Calculated properties

With r2SCAN+U, we obtain for AgMnF₅ in C2/c, No. 15 a unit cell volume (28 atoms) of 398.4 Å³. With PBEsol, we obtain for Ca₂VO₃ in C2/m, No. 12 a unit cell volume of 141.5 Å³ and a number of atoms in the cell of 12. Calculations on Ca₄TeSI₂ in P2/m, No. 10 with HSE06 yield a unit cell volume (Z = 1) of 242.3 Å³. With rSCAN, we obtain for HfGeO₄ in I4̄m2, No. 119 a unit cell volume (12 atoms) of 145.5 Å³.